Simulation summary

formula, space group, functional, ΔH_f [eV atom⁻¹]
BiGaO2S, P4mm, r²SCAN, -1.37
CeInOS2, P4/nmm, r²SCAN, -2.09